First-principles data

compound; symmetry; method; remark; LO phonon at Γ [cm⁻¹]; measured
delafossite CuGaO2; R-3m; HSEsol; the highest of several in any direction; 785; -
ZnO; -; PBE; the highest of several in any direction; 519; zone-centre LO phonon 574 cm⁻¹ (wurtzite, A1, bulk, Raman)